Calculated properties

| formula | space group | method | remark | result |
|---|---|---|---|---|
| TaI2Br5 | No. 107 | r²SCAN+rVV10 | - | energy above hull (E_hull) 117 meV/atom; cohesive energy Ec 3.00 eV/atom; total DOS at the Fermi energy 0.43 per eV per atom; unenhanced Sommerfeld coefficient γ 8.16 mJ/(mol K²); mass per unit volume 4.60 g/cm³; heat of formation with spin-orbit effects included -0.683 eV/atom |
| intermetallic MgAu10 | No. 12 | r²SCAN | - | energy above hull (E_hull) 0.0 meV/atom; cohesive energy Ec 3.42 eV/atom; total DOS at the Fermi energy 0.26 per eV per atom; unenhanced Sommerfeld coefficient γ 6.8 mJ/(mol K²); mass per unit volume 17.25 g/cm³; heat of formation with spin-orbit effects included -0.156 eV/atom |
| CrPd14Ge (chromium palladium germanide) | No. 123 | r²SCAN | - | energy above hull (E_hull) 34 meV/atom; cohesive energy Ec 4.17 eV/atom; total DOS at the Fermi energy 1.25 per eV per atom; unenhanced Sommerfeld coefficient γ 47.2 mJ/(mol K²); mass per unit volume 11.31 g/cm³ |
| NdAuSb2 (neodymium gold antimonide) | No. 129 | r²SCAN+rVV10 | 4f levels left out | energy above hull (E_hull) 34 meV/atom; total DOS at the Fermi energy 0.29 per eV per atom; unenhanced Sommerfeld coefficient γ 2.68 mJ/(mol K²); mass per unit volume 9.69 g/cm³; heat of formation with spin-orbit effects included -0.805 eV/atom |